r2SCAN meta-GGA gives La2RhIr3Sn4 [P-4m2] a cell volume per atom of 22 Å^3/atom.

r2SCAN meta-GGA predicts that AlCuSeS [I2<sub>1</sub>2<sub>1</sub>2<sub>1</sub>] has a formation energy from the elements of -0.9 eV per atom.

r2SCAN meta-GGA predicts that amorphous silicon calcium oxynitride (Ca/(Si+Ca) = 0.14, N/(N+O) = 0.64) (remark: a learned potential made the glass) has a static dielectric constant of 8.993.

r2SCAN meta-GGA gives BiZnPd<sub>6</sub>Ba<sub>2</sub> [C2/m] a g(E<sub>F</sub>) of 0.43 per eV per atom.